crystal  symmetry  method  total spin moment per formula unit [μB]
BaBeGe  #194  r2SCAN meta-GGA  0.00